First-principles data

cubic CdO in Fm-3m by DFT-PBEsol -> unit cell volume 104.3 Å³, number of atoms in the cell 8, volume per atom 13.04 Å³
Tl2O3 in R-3c by DFT-r2SCAN -> unit cell volume (hexagonal axes) 431.7 Å³, number of formula units Z 6, volume per atom 14.39 Å³
orthorhombic Ga2AgCo in Amm2 by DFT-PBE -> conventional cell volume 136.7 Å³, number of atoms in the cell 8
half-Heusler MgAuSn in F-43m by DFT-r2SCAN -> cell volume V 267.3 Å³, number of formula units Z 4, volume per atom 22.27 Å³
zinc-blende ZnSe in F-43m by DFT-r2SCAN -> unit-cell volume (8 atoms) 181.9 Å³
orthorhombic Ir2CoY2 in Immm by DFT-r2SCAN -> volume of the unit cell (10 atoms) 195.3 Å³
monoclinic UBr3F in C2/m by r²SCAN+D4 -> unit cell volume (20 atoms) 608.8 Å³
C11b MoGe2 by DFT-PBE -> volume of the conventional unit cell (6 atoms) 92.09 Å³
tetragonal Zr2Ge in I4/mcm by r²SCAN+SOC -> conventional cell volume (Z = 4) 240.4 Å³, volume per atom 20.03 Å³
orthorhombic AlIr2Hf2 in Immm by DFT-r2SCAN -> unit cell volume (10 atoms) 177.2 Å³, volume per atom 17.72 Å³
Sr2RhPt3In4 in P-4m2 by DFT-r2SCAN -> volume of the conventional unit cell (Z = 1) 229.6 Å³
MgCd5S2Te4 in P3m1 by DFT-r2SCAN -> unit-cell volume 377.6 Å³, number of formula units Z 1, volume per atom 31.47 Å³
orthorhombic CdCa2S3 in Immm by vdW-DF3-opt2 -> unit-cell volume (Z = 2) 277.3 Å³
tetragonal GaAgS2 by rev-vdW-DF2 -> volume of the conventional unit cell (16 atoms) 346.9 Å³
Ruddlesden–Popper Ru2Sr3O7 in I4/mmm by PET-OMat-S (machine-learned potential) -> conventional cell volume (24 atoms) 322.2 Å³
rhombohedral Co2Cs2O5 in R32 by r²SCAN+U -> volume of the conventional unit cell (hexagonal axes, 27 atoms) 601.0 Å³